TiPdGe (space group No. 186) / r²SCAN / principal component of the electric field gradient at the titanium site: -2.39 ×10²¹ V/m² / EFG asymmetry parameter η at the Ti site: 0.10 / magnitude of the Ti quadrupole coupling constant: 14.3 MHz / max. NQR freq. (Ti): 3.06 MHz / principal component of the electric field gradient at the palladium site: 0.26 ×10²¹ V/m² / EFG asymmetry parameter η at the Pd site: 0.80
BaMg2F6 (space group Pnma) / r²SCAN / calculated lowest direct bandgap: 7.73 eV